First-principles data

amorphous Al35Hf24Si24Zr17 oxynitride with 9% N
functional: r2SCAN+rVV10
remark: a learned potential made the glass
minimum thermal conductivity at 300 K (Cahill-Pohl model): 1.1 W/mK
high-T Cahill-Watson-Pohl minimum thermal conductivity: 1.2 W/mK
vL: 5.70 km/s
vT: 3.01 km/s

Al0.5Si0.5O1.5N0.17 glass
functional: r2SCAN+rVV10
remark: a learned potential made the glass
minimum thermal conductivity at 300 K (Cahill-Pohl model): 1.3 W/mK
high-T Cahill-Watson-Pohl minimum thermal conductivity: 1.6 W/mK
vL: 7.24 km/s
vT: 4.14 km/s

Si88H12 glass (2.144 g/cm3)
functional: r2SCAN+rVV10
remark: a learned potential made the glass
minimum thermal conductivity at 300 K (Cahill-Pohl model): 1.0 W/mK
high-T Cahill-Watson-Pohl minimum thermal conductivity: 1.2 W/mK
vL: 7.15 km/s
vT: 4.19 km/s

Ge44S56 glass (at.%)
functional: r2SCAN+rVV10
remark: a learned potential made the glass; its conductivities tend to be high
minimum thermal conductivity at 300 K (Cahill-Pohl model): 0.44 W/mK
high-T Cahill-Watson-Pohl minimum thermal conductivity: 0.45 W/mK
vL: 3.24 km/s
vT: 1.85 km/s

amorphous Si95Ba5 oxynitride with 19% N
functional: r2SCAN+rVV10
remark: a learned potential made the glass
minimum thermal conductivity at 300 K (Cahill-Pohl model): 1.1 W/mK
high-T Cahill-Watson-Pohl minimum thermal conductivity: 1.3 W/mK
vL: 6.10 km/s
vT: 3.61 km/s

Si0.59Al0.3Zr0.11O1.04N0.54 glass
functional: r2SCAN+rVV10
remark: a learned potential made the glass
minimum thermal conductivity at 300 K (Cahill-Pohl model): 1.3 W/mK
high-T Cahill-Watson-Pohl minimum thermal conductivity: 1.7 W/mK
vL: 7.63 km/s
vT: 4.30 km/s

amorphous In66Zn34 oxide
functional: r2SCAN+rVV10
remark: a learned potential made the glass
minimum thermal conductivity at 300 K (Cahill-Pohl model): 0.85 W/mK
high-T Cahill-Watson-Pohl minimum thermal conductivity: 0.94 W/mK
vL: 4.76 km/s
vT: 2.34 km/s

amorphous In80Zn20 oxide
functional: r2SCAN+rVV10
remark: a learned potential made the glass
minimum thermal conductivity at 300 K (Cahill-Pohl model): 0.91 W/mK
high-T Cahill-Watson-Pohl minimum thermal conductivity: 1.0 W/mK
vL: 5.07 km/s
vT: 2.52 km/s

(Ta2O5)0.471(ZrO2)0.294(TiO2)0.235 glass
functional: r2SCAN+rVV10
remark: a learned potential made the glass
minimum thermal conductivity at 300 K (Cahill-Pohl model): 0.87 W/mK
high-T Cahill-Watson-Pohl minimum thermal conductivity: 0.96 W/mK
vL: 4.61 km/s
vT: 2.47 km/s

Hf0.9Al0.1O0.78N0.78 glass
functional: r2SCAN+rVV10
remark: a learned potential made the glass
minimum thermal conductivity at 300 K (Cahill-Pohl model): 0.92 W/mK
high-T Cahill-Watson-Pohl minimum thermal conductivity: 1.0 W/mK
vL: 4.92 km/s
vT: 2.58 km/s

Ge40Te45Se15 glass (at.%)
functional: r2SCAN+rVV10
remark: a learned potential made the glass; its conductivities tend to be high
minimum thermal conductivity at 300 K (Cahill-Pohl model): 0.28 W/mK
high-T Cahill-Watson-Pohl minimum thermal conductivity: 0.28 W/mK
vL: 2.40 km/s
vT: 1.32 km/s

(TiO2)0.788(ZnO)0.176(Ta2O5)0.036 glass
functional: r2SCAN+rVV10
remark: a learned potential made the glass
minimum thermal conductivity at 300 K (Cahill-Pohl model): 1.1 W/mK
high-T Cahill-Watson-Pohl minimum thermal conductivity: 1.4 W/mK
vL: 6.01 km/s
vT: 3.12 km/s